Within r2SCAN, intermetallic TiNbFeCo in F-43m is found to have a unit-cell volume of 222.9 Å³, a number of formula units Z of 4 and a volume per atom of 13.93 Å³.